Zn<sub>2</sub>TeSe (P3m1) by HSE06 with spin–orbit coupling → undoped carriers of each sign (600 K) 8.3e+13 per cm³, undoped carriers of each sign (900 K) 8.6e+15 per cm³
IrPTe (P2<sub>1</sub>3), at T = 600 K by r2SCAN meta-GGA → lattice thermal conductivity 18 W/(m K), isotopically pure lattice thermal conductivity 19 W/(m K), lattice thermal conductivity in 100 nm grains 9.8 W/(m K), lattice thermal diffusivity 8.3 mm²/s, isochoric heat capacity 2.17 MJ/(m³ K), heat capacity weighted anharmonic linewidth percent of frequency 0.47
C<sub>10</sub>H<sub>11</sub>BrO<sub>3</sub> (Cc) by r²SCAN+rVV10 → electrons per atom (filled shells, Br 4p) 5.1, band centre from the valence band top (filled shells, Br 4p) -2.64 eV
Ca<sub>4</sub>PdCu<sub>3</sub> (Pmm2) by r2SCAN meta-GGA → energy of formation -0.27 eV/atom
Np2AsN2 (P-3m1) by HSE06 hybrid DFT → theoretical band gap 0.00 eV
Li<sub>8</sub>N<sub>2</sub>Te (I4<sub>1</sub>md), holes by r²SCAN with spin–orbit coupling → Seebeck coefficient at 600 K (doping 1e+18 per cm³) 754 μV/K, Seebeck coefficient at 600 K (doping 1e+19 per cm³) 556 μV/K, Seebeck coefficient at 600 K (doping 1e+20 per cm³) 360 μV/K, Seebeck coefficient at 600 K (doping 1e+21 per cm³) 182 μV/K
ErPO4 (I41/amd), Er vacancy, in the growth that favours it most by r²SCAN with HSE06 band edges → formation energy with Fermi level at valence band top (charge +1) 6.35 eV, formation energy with Fermi level at valence band top (charge -2) 9.05 eV, formation energy with Fermi level at valence band top (charge -3) 11.66 eV
F-43m GaSb(100) on P-4m2 CdZnTe2(001) [zincblende (100)], fit 4 by r²SCAN+rVV10 with dielectric-dependent hybrid r²SCAN band edges (remark: not checked against measurements) → valence offset (film less substrate) 0.61 eV, conduction offset (film less substrate) -0.63 eV
InYZn (P-62m) by DFT (PBEsol) → volume 21.5 Å³/atom
C<sub>3</sub>H<sub>3</sub>InO<sub>6</sub> (P6<sub>3</sub>) by r²SCAN+rVV10 shifted to the HSE06 gap → refractive index at long wavelengths 1.58, electronic permittivity 2.50, refractive index at 589 nm 1.60, birefringence at long wavelengths 0.047, birefringence at 589 nm 0.048, Abbe number 52
Ag(NH<sub>3</sub>)I (P2<sub>1</sub>/m) by r²SCAN+rVV10 → field gradient Vzz (I) 17.0 ×10²¹ V/m², field gradient's asymmetry (I) 0.99, quadrupole coupling size (I) 283 MHz, highest NQR line (I) 75.1 MHz
Pd<sub>2</sub>RhSn (I-4m2) by r2SCAN meta-GGA → field gradient Vzz (Rh) -0.42 ×10²¹ V/m², field gradient's asymmetry (Rh) 0.00, field gradient Vzz (Sn) 0.12 ×10²¹ V/m², field gradient's asymmetry (Sn) 0.00